Calculated properties

[r2SCAN+rVV10] monoclinic Hf2S2SeTe (Pm): mean distance from the Hf site to its first shell of neighbours = 2.635 Å